First-principles data

Cu2Te4W (P-42m, tetragonal) by r²SCAN+rVV10 -> field gradient Vzz (Te) 10.5 ×10²¹ V/m², field gradient's asymmetry (Te) 0.83
Mg2Na3O6Ru (C2/m, monoclinic) by DFT-r2SCAN -> bulk over shear modulus 1.44, longitudinal sound speed 7.25 km/s, transverse sound speed 4.36 km/s, mean sound speed 4.82 km/s, Debye temperature 652 K, minimum lattice thermal conductivity 1.8 W/(m K)
AgCuIn2Te4 (I-42m, tetragonal), +1% (001) biaxial strain by DFT-PBEsol -> lowest optical phonon at the zone centre (negative if imaginary) 37.20 cm⁻¹
Ag6RaSe4 (I4/mmm, tetragonal) by DFT-r2SCAN -> mean Bader charge (Ag) 0.30 e, mean Bader charge (Ra) 1.49 e, mean Bader charge (Se) -0.82 e
barium tetragermanate-type BaO9Si4 (P321, trigonal), Cl incorporated on the O sublattice, 6g site at (0.11, 0.79, 0.33), under growth conditions most favorable to the defect by r²SCAN with HSE06 band edges (remark: further charges may be stable) -> formation energy with Fermi level at valence band top (charge 0) 5.05 eV, formation energy with Fermi level at valence band top (charge -1) 9.76 eV
FGaO4S (C2/c, monoclinic) by DFT-r2SCAN -> quadrupole coupling size (S) 1.95 MHz, highest NQR line (S) 1.07 MHz, field gradient Vzz (F) 14.6 ×10²¹ V/m², field gradient's asymmetry (F) 0.24
Rb2MoO2F4 (Ama2), interstitial F, in the growth that favours it most by r²SCAN with HSE06 band edges -> formation energy with Fermi level in mid gap 1.96 eV
Mn2O4Sn (Imma, orthorhombic), at 300 kelvin by r²SCAN+U -> lattice thermal conductivity within one 100 nm grain (a) 6.1 W/(m K), lattice thermal conductivity within one 100 nm grain (b) 8.2 W/(m K), lattice thermal conductivity within one 100 nm grain (c) 5.7 W/(m K)